Task: estimate the r²SCAN result for Pt3Al on amorphous HfO2 (remark: a learned potential made the glass).
Answer: Φm of the separated electrode 4.90 eV and unrelaxed interfacial separation energy per unit area 2.02 J/m2

Q: What does r²SCAN give for tetragonal Ir₅ZnGa₄ [P4/mmm]?
A: The average Bader volume per Ir atom is 17.9 Å^3, the average Bader volume per Zn atom is 9.7 Å^3 and the average Bader volume per Ga atom is 9.6 Å^3.

Q: What does HSE06+D3 give for benitoite-type BaTiSi₃O₉?
A: The unit-cell parameter a is 6.600 Å and the c-axis length is 9.732 Å.
Experiment gives it a = 6.64, c = 9.795 Å (benitoite).

Q: What does HSE06 give for Li on Mg's site in MgHgZn2Se4 [I-42m]?
A: The (+1/-1) defect level above the top of the valence band is 0.40 eV and the (+1/-1) defect level below the bottom of the conduction band is 1.58 eV.